Simulation summary

PBEsol predicts that LaAlO3 (I4/mcm) has a unit cell volume (Z = 4) of 215.7 Å³.
PBEsol predicts that BeSe (P42/mnm) has a unit cell volume of 141.0 Å³ and a number of formula units Z of 4.